Calculated properties

With DFT (r2SCAN), we obtain for Ti$_2$Pt$_2$In (P4/mbm, tetragonal) a reflectance (450 nm) of 54 %, a reflectance (550 nm) of 56 %, a reflectance (633 nm) of 58 % and a reflectance (650 nm) of 57 %.
Calculations on PdCrTe$_4$ (P2/m, monoclinic) with r²SCAN+rVV10 (remark: metallic, and in good metals electrons carry most of the heat) yield a bulk over shear modulus of 2.79, a longitudinal sound speed of 3.07 km/s, a transverse sound speed of 1.51 km/s, a mean sound speed of 1.70 km/s, a Debye temperature of 172 K and a minimum lattice thermal conductivity of 0.39 W/(m K).
With DFT (r2SCAN), we obtain for D019 Mn$_3$Ga a shear modulus of 61.6 GPa, a Young's modulus of 149 GPa, a Poisson ratio of 0.21, a density of 6.70 g/cm³, a hydrostatic bulk modulus of 85.5 GPa and a universal anisotropy index of 0.07. Experiment gives Mn3Ga (tetragonal, I4/mmm) a density of 7184 kg/m³ (300 K, from X-ray cell).
With hybrid DFT (HSE06), we obtain for WV$_2$B$_6$ (P6/mmm, hexagonal) a density of states within about 0.2 eV of the Fermi level of 0.270 states/eV per atom.
With DFT (r2SCAN), we obtain for PtCuAu$_2$ (P4mm, tetragonal) (remark: metallic, and in good metals electrons carry most of the heat) a bulk over shear modulus of 4.88, a longitudinal sound speed of 3.61 km/s, a transverse sound speed of 1.45 km/s, a mean sound speed of 1.64 km/s, a Debye temperature of 196 K and a minimum lattice thermal conductivity of 0.58 W/(m K).
Calculations on Ni$_2$Fe$_3$Cr(PO$_4$)$_6$ (R3, rhombohedral) with r²SCAN+U yield a mean Bader charge (Ni) of 1.47 e, a mean Bader charge (Fe) of 2.07 e, a mean Bader charge (Cr) of 2.23 e, a mean Bader charge (P) of 3.90 e and a mean Bader charge (O) of -1.45 e.
Calculations on the P6$_3$/mmc V$_2$AlC(0001)/I4/mcm W$_5$Si$_3$(100) interface with r²SCAN+rVV10 yield a work of separation of 3.94 J/m², a shortest distance across of 2.43 Å and a contact potential of 0.63 eV.
Calculations on a (10$\bar{1}$)-oriented surface of Er(OH)$_2$Cl (P2$_1$/m, monoclinic) (Cl (out of OCl) termination above Er, O (out of OCl) and H) with r²SCAN+rVV10 yield a surface energy of 0.85 J/m².
Calculations on Ba$_2$ScZrS$_6$ (P2$_1$/c, monoclinic) with r²SCAN+rVV10 yield a volume of 24.8 Å³ per atom.
With hybrid DFT (HSE06), we obtain for Bi$_2$MgF$_{12}$ (P$\bar{1}$, triclinic) an electronic permittivity of 2.35, a refractive index of 1.53, a birefringence of 0.012, a reflectance below the gap of 0.044 and an electronic polarisability of 14.7 Å³ per formula unit.
Calculations on W$_2$TiSi$_2$C$_5$ (R3m, rhombohedral) (uniaxially strained by +3% along [0001]) with DFT (r2SCAN) yield a lattice constant a of 3.128 Å, a lattice constant c of 42.74 Å, a density of 7.315 g/cm³, a mean distance to the nearest neighbour of 1.960 Å, a shortest distance from Ti to its first shell of neighbours of 1.990 Å and a longest distance from Ti to its first shell of neighbours of 2.192 Å.
Calculations on n-type carriers in fluoborite (Mg$_3$(BO$_3$)F$_3$) with r²SCAN+SOC yield a Seebeck coefficient at 600 K (doping 1e+18 per cm³) of -498 μV/K, a Seebeck coefficient at 600 K (doping 1e+19 per cm³) of -302 μV/K and a Seebeck coefficient at 600 K (doping 1e+20 per cm³) of -127 μV/K.